Q: What does anisotropic Eliashberg theory in r2SCAN give for ZnAl₄ intermetallic [I4/m, tetragonal] (spin-orbit: if heavy)?
A: The anisotropic Eliashberg Tc with the r2SCAN functional (incl. SOC correction, if any) is 0.7 K.

Q: What does anisotropic Eliashberg theory in r2SCAN give for the vanadium ruthenium silicide V₂RuSi [P4₁22, tetragonal] (spin-orbit: if heavy)?
A: The anisotropic Eliashberg Tc with the r2SCAN functional (incl. SOC correction, if any) is 1.9 K.